Simulation summary

Formula & Space group & Theory & Volumetric mass density [g/cc] & Crystal binding energy relative to isolated atoms [eV/atom] & Density of states at the Fermi level [per eV per atom] \\
\hline
Ba2AuAlGe2 & Pmma, no. 51 & GGA-PBE & 6.16 & 3.54 & 0.43 \\